With r²SCAN+rVV10, we obtain for orthorhombic Sb2Se3 a maximum eigenvalue of the hole effective-mass tensor of 2.93 m_e, a separation ΔE between the top valence band and the next lower band at the hole band edge of 0.23 eV, a smallest energy separation to the next band among states near the valence band maximum of 0.00 eV and a splitting between the spin-up and spin-down valence band maxima of 0.00 eV. Calculations on orthorhombic SrSmGaO4 (Pna21, No. 33) with DFT (r2SCAN) (remark: or more) yield a maximum eigenvalue of the hole effective-mass tensor of 50 m_e.